Computed values

| compound | symmetry | functional | result |
|---|---|---|---|
| RuIrGa2 | No. 123 | PET-OMat-S (machine-learned potential) | unit cell volume (4 atoms) 56.14 Å³; volume per atom 14.03 Å³ |
| NiCuAl3 | No. 164 | DFT-r2SCAN | unit cell volume (Z = 2) 140.5 Å³ |